tetragonal RuCuZn2 in P42/mmc, No. 131 by DFT-PBEsol → total spin moment 0.32 μB/formula unit
monoclinic Ti3C in C2/m, No. 12 by DFT-r2SCAN → total magnetic moment per formula unit 0.00 μB